| formula | space group | system | theory | HSE06 hole DOS mass [mₑ] |
|---|---|---|---|---|
| AgZnInSe3 | C2221, #20 | carriers: holes | HSE06 with spin-orbit coupling where it matters, at 300 K | 0.60 |
| LiGaN | P-3m1 | - | HSE06 with spin-orbit coupling where it matters, at 300 K | 2.45 |